{"compound": "YCd3", "space_group": "Fm-3m", "method": "r²SCAN", "phonon energy at which the cumulative resistivity at 77 K reaches 50% of its total [meV]": 7.2}
{"compound": "monoclinic Na2BeB2O5", "space_group": "C2/c, #15", "system": "point defect Si_B, under the most favorable growth conditions for the defect", "method": "r2SCAN with HSE06 band edges", "ΔEf(q = +1) with the Fermi energy at the VBM [eV]": -2.56, "ΔEf(q = 0) with the Fermi energy at the VBM [eV]": 2.46, "ΔEf(q = -1) with the Fermi energy at the VBM [eV]": 6.79}
{"compound": "CaFe2O4-type SrIn2O4", "method": "r²SCAN", "mh* along c [m0]": 2.7, "m*h,b [m0]": 4.5, "a-axis hole effective mass [m0]": 8.9}
{"compound": "Cs2PdSb2", "space_group": "C2/c", "system": "Pt substituting for Pd, 1 in 6", "method": "PET-OMAD-S (machine-learned potential)", "substitutional energy [eV]": 0.12}
{"compound": "rhombohedral La8Bi3Te4Se", "space_group": "R-3m, #166", "method": "r2SCAN+rVV10", "D(EF) with spin-orbit interaction [per eV per atom]": 0.45}
{"compound": "orthorhombic MgGaAl", "space_group": "Imma, #74", "method": "PBEsol", "remark": "without LO-TO splitting", "highest Γ-point phonon frequency [1/cm]": 383}
{"compound": "tetragonal CrMnIr4Ga2", "space_group": "P4/mmm, #123", "method": "r²SCAN", "occupation n_3d per Cr atom": 4.9, "occupied Cr 3d band center relative to the Fermi level [eV]": -2.63, "occupation n_3d per Mn atom": 5.5, "occupied Mn 3d band center relative to the Fermi level [eV]": -2.96, "occupation n_5d per Ir atom": 8.1, "occupied Ir 5d band center relative to the Fermi level [eV]": -3.50}
{"compound": "Li4Y3PuSe8", "space_group": "R-3m", "method": "HSE06", "calculated band gap [eV]": 2.12}